Calculated properties

RhAl2 (space group No. 47), fixed Al2Cu cell; r2SCAN; average DOS within approximately ±0.2 eV of the Fermi level: 0.301 states/eV per atom; Drude ħω_p (rms average over x, y and z): 5.834 eV; ⟨ρλ⟩ (orientational average): 12.08 10⁻¹⁶ Ω m²
LaYSe3 (space group Pnma), at 300 K; r²SCAN+rVV10; median MFP of heat-carrying phonons: 14 nm; median speed of heat-carrying phonons: 2.2 km s⁻¹; thermal-conductivity-weighted median phonon lifetime: 6.1 ps
Al2AgSc2 (space group No. 12); r2SCAN; mean atoms-in-molecules (AIM) charge on Sc: 1.43 e; mean atoms-in-molecules (AIM) charge on Ag: -1.85 e; mean atoms-in-molecules (AIM) charge on Al: -0.50 e
MgZn3S2Se2 (space group P3m1), neutral S vacancy (site 2 of 4), 64-atom cell; HISS; computed widest band gap in the vicinity of the Fermi level: 2.354 eV; computed energy of the lowest unoccupied state relative to the highest occupied state: 2.354 eV
GaNdBaO4 (space group No. 19); r2SCAN (remark: signs depend on the cell's orientation); piezoelectric matrix element e14 (stress-charge form): 0.01 C/m2; piezoelectric matrix element e25 (stress-charge form): -0.02 C/m2; piezoelectric matrix element e36 (stress-charge form): 0.11 C/m2
NpLa3O7 (space group No. 2); r2SCAN; E_hull: 0.0 meV atom⁻¹; cohesive energy: 6.97 eV/atom; density: 7.13 g/cm^3; SOC-corrected formation energy: -3.706 eV/atom
Ag3RbCs2As2 (space group No. 166); HSE06; C44: 6.53 GPa; ΔH_mix relative to Cs3Ag3As2 (R-3m) and Rb3Ag3As2 (R-3m): 19.52 meV atom⁻¹; Hill-averaged Poisson ratio: 0.374; longitudinal wave speed c_L in a polycrystal: 2.292 km s⁻¹; transverse sound velocity v_t of the polycrystalline aggregate: 1.029 km s⁻¹; θ_D from the mean sound velocity: 107.1 K
MoNbAgO6 (space group No. 163); r2SCAN; bulk elastic modulus: 85 GPa
Ni10YLa (space group No. 47); r2SCAN; ħω_p: 3.74 eV; v_F,rms: 3.21 ×10⁵ m/s; resistivity–mean free path product (ρλ): 13.1 ×10⁻¹⁶ Ω m²; minimum plasma frequency: 3.55 eV; plasma frequency along the direction where it is highest: 4.02 eV; ρλ along the most favorable axis: 10.8 ×10⁻¹⁶ Ω m²
Ba4Sn2Bi5 (space group P2/m); r²SCAN+rVV10; computed band gap including spin-orbit coupling: 0.00 eV
V2SnBaO8 (space group No. 164); WC; E_f: -2.5 eV/atom
MnBaSe2 (space group No. 14); r²SCAN+rVV10 shifted to the HSE06 gap; E_onset (direct absorption, α = 1/μm): 3.12 eV; computed E_onset − E_g: 0.28 eV; E_onset (direct absorption, α = 10/μm): 3.53 eV; optical absorption coefficient for vertical transitions at a wavelength of 589 nm: 0.00 per μm; ideal PCE at 0.5 μm absorber thickness (direct transitions only): 3.2 %
YMgInSe3 (space group Cmcm); r²SCAN+rVV10; Mg–Se nearest-neighbor distance: 2.51 Å; Y–Se nearest-neighbor distance: 2.87 Å; In–Se nearest-neighbor distance: 3.25 Å
GaCo2Nb2 (space group No. 71); r2SCAN; ε_1 at 633 nm: 1.9; ε″(633 nm): 24
Im-3m Ta(110) on C2/c PrNbO4(010); r²SCAN+rVV10; minimum distance across the interface d_min: 2.05 Å; dipole-induced potential shift at the interface: 1.88 eV
AgFeKF6 (space group No. 5); LDA; maximum local spin moment: 4.151 Bohr magnetons
Cu2Zr2GeSiAs2 (space group No. 115); PET-MAD-S 1.6 (machine-learned potential) (remark: without LO-TO splitting); top zone-centre optical mode: 281 cm⁻¹
Ni2Si (space group No. 225); HSE06; average DOS within approximately ±0.2 eV of the Fermi level: 0.508 states/eV per atom; Fermi-surface average of v_F: 6.488 10⁵ m/s
LaSr2SbO6 (space group No. 14); r2SCAN; mean atoms-in-molecules (AIM) charge on Sr: 1.62 e; mean atoms-in-molecules (AIM) charge on La: 2.11 e; mean atoms-in-molecules (AIM) charge on Sb: 3.02 e; mean atoms-in-molecules (AIM) charge on O: -1.40 e
Al3Sc4Ge (space group No. 25); r2SCAN; imaginary dielectric function ε_2 (interband only) at 0.5 eV: 56; imaginary dielectric function ε_2 (interband only) at 0.75 eV: 33; imaginary dielectric function ε_2 (interband only) at 1 eV: 20; imaginary dielectric function ε_2 (interband only) at 1.25 eV: 17; imaginary dielectric function ε_2 (interband only) at 1.5 eV: 17; imaginary dielectric function ε_2 (interband only) at 2 eV: 13
GaCuI3Cl (space group No. 1); r²SCAN+rVV10; cell volume per atom: 33 A^3/atom
amorphous As–Se (43 at.% As and 57 at.% Se); r²SCAN+rVV10 (remark: a learned potential made the glass; this method failed its lab check; its conductivities tend to be low); κ_AF(600 K): 0.157 W/(m K)
Nb5Ga13 (space group Cmmm); r2SCAN; small-sphere absorption in water over the 400–700 nm range: 6.6 μm²/μm³; small-sphere absorption in water over the 700–1350 nm range: 3.5 μm²/μm³
CuPt6Nb (space group No. 123); r2SCAN; shear elastic modulus: 90.6 GPa; Young's modulus E: 243 GPa; ν: 0.34; density: 18.3 g/cm^3; bulk modulus under hydrostatic loading: 255 GPa; universal elastic anisotropy index: 0.33
ordered Hf0.5Zr0.5Ga (space group No. 5), (100) biaxial strain, ε = -4.5%; r2SCAN; unit-cell edge length a: 20.87 Å; b lattice parameter: 5.198 Å; unit cell dimension c: 5.198 Å; density: 9.641 g/cm^3; nearest-neighbor distance averaged over all atoms: 2.572 Å; minimum first-shell coordination distance d_min of Hf: 2.716 Å
SnIn6Mg2 (space group No. 12); r2SCAN; total DOS at the Fermi energy calculated with SOC: 0.43 per eV per atom
Sn4PtS3Se7 (space group Cm), sheet, 1 layer; r²SCAN+rVV10; cleavage energy: 0.3 J/m^2
CaMnC2O6 (space group No. 148); r²SCAN+U; cell volume per atom: 11 A^3/atom
ZrHfLa2N2O4 (space group No. 5); MGGAC; hole effective mass (harmonic mean over directions): 1.305 mₑ
Ni2Sb3 (space group No. 167); r2SCAN; imaginary dielectric function ε_2 (interband only) at 3 eV: 19; imaginary dielectric function ε_2 (interband only) at 5 eV: 6.7
ZnPtNiHf (space group No. 119); r2SCAN; asymmetry parameter of the electric field gradient at Hf: 0.00; main component V_zz of the EFG tensor at Ni: -4.61 ×10²¹ V/m²; asymmetry parameter of the electric field gradient at Ni: 0.00
Zn2Nb (space group No. 71), fixed NbPd2 cell; HSE06; lowest zone-center optical phonon frequency (negative if imaginary): 110.0 cm⁻¹